orthorhombic GeS (space group Pnma)
functional: derived from HSE06, and from the study of doping limits (r²SCAN+rVV10, against HSE06's band edges)
width of the Fermi-level window between the doping limits: 1.29 eV